## Al1 N2 Ta1 (P6_3mc, no. 186), (11-20)-oriented surface
r²SCAN results
surface ionisation energy: 4.52 eV

## 3C-SiC(110)/CaAg interface
r²SCAN results
areal energy density of the interface: 1.61 J m⁻²

## C5 Fe1 Ti4 (I4/m, no. 87), double counting: fixed, bands: r2scan, kelvin: 600
r2SCAN+DMFT at 600 K with a fixed double counting, paramagnetic results
DMFT gap in the paramagnetic phase: 0.0 eV
mass enhancement m*/m from DFT+DMFT: 1.50
γ per formula unit (DMFT): 18.0 mJ/(mol K²)
maximum persistent local moment μ_loc (one Cartesian component, paramagnetic DMFT): 0.70 Bohr magnetons
largest equal-time local moment along one axis in DMFT: 1.81 Bohr magnetons

## monoclinic copper niobate (P2_1/c, no. 14), (001)-oriented surface, outermost layer O, subsurface 2 O, from the bulk band edges
r²SCAN results
surface ionisation energy: 7.53 eV